Calculated properties

formula & space group & method & RPA formation energy minus that of the density functional [eV per atom] \\
\hline
Sc$_{2}$GeSe & I4$_{1}$/amd & derived from r2SCAN and from the RPA on formation and cohesion (on r2SCAN's orbitals) & 0.081 \\